compound & symmetry & case & method & result \\
\hline
BaAs2O6 & C2/c & at 600 K & r²SCAN & lattice thermal conductivity 2.1 W/(m K); isotopically pure lattice thermal conductivity 2.1 W/(m K); lattice thermal conductivity in 100 nm grains 1.9 W/(m K); lattice thermal diffusivity 0.81 mm²/s; isochoric heat capacity 2.63 MJ/(m³ K); heat capacity weighted anharmonic linewidth percent of frequency 3.3 \\
MnCrO3 & P-1 & at 600 K & r²SCAN+U & lattice thermal conductivity 10 W/(m K); isotopically pure lattice thermal conductivity 10 W/(m K); lattice thermal conductivity in 100 nm grains 7.2 W/(m K); lattice thermal diffusivity 2.7 mm²/s; isochoric heat capacity 3.80 MJ/(m³ K); heat capacity weighted anharmonic linewidth percent of frequency 1.9 \\
monoclinic KLaSiSe₄ & P2₁, #4 & calculated at 300 K & r²SCAN+rVV10 & lattice thermal conductivity 0.63 W/(m K); isotopically pure lattice thermal conductivity 0.65 W/(m K); lattice thermal conductivity in 100 nm grains 0.54 W/(m K); lattice thermal diffusivity 0.47 mm²/s; isochoric heat capacity 1.35 MJ/(m³ K); heat capacity weighted anharmonic linewidth percent of frequency 3.3 \\
orthorhombic SrMg₁₄FeO₁₆ & Pmmm, #47 & calculated at 300 K & r²SCAN+U & lattice thermal conductivity 2.9 W/(m K); isotopically pure lattice thermal conductivity 2.9 W/(m K); lattice thermal conductivity in 100 nm grains 2.5 W/(m K); lattice thermal diffusivity 0.90 mm²/s; isochoric heat capacity 3.21 MJ/(m³ K); heat capacity weighted anharmonic linewidth percent of frequency 7.2 \\
orthorhombic Sr₂YGaS₅ & Cmc2₁, #36 & calculated at 600 K & r²SCAN & lattice thermal conductivity (a) 2.1 W/(m K); lattice thermal conductivity (b) 0.72 W/(m K); lattice thermal conductivity (c) 0.90 W/(m K) \\
tetragonal MgCdSi₂As₄ & I4̄, #82 & calculated at 300 K & r²SCAN & lattice thermal conductivity 10 W/(m K); isotopically pure lattice thermal conductivity 10 W/(m K); lattice thermal conductivity in 100 nm grains 3.9 W/(m K); lattice thermal diffusivity 6.5 mm²/s; isochoric heat capacity 1.57 MJ/(m³ K); heat capacity weighted anharmonic linewidth percent of frequency 0.73 \\
BiMn(BO3)2 & P-1 & at 600 K & r²SCAN+U & lattice thermal conductivity 2.4 W/(m K); isotopically pure lattice thermal conductivity 2.4 W/(m K); lattice thermal conductivity in 100 nm grains 2.2 W/(m K); lattice thermal diffusivity 0.73 mm²/s; isochoric heat capacity 3.26 MJ/(m³ K); heat capacity weighted anharmonic linewidth percent of frequency 5.9 \\
triclinic BaCrP₂O₇ & P1̄, #2 & calculated at 600 K & r²SCAN+U & lattice thermal conductivity (a) 2.0 W/(m K); lattice thermal conductivity (b) 0.70 W/(m K); lattice thermal conductivity (c) 1.1 W/(m K) \\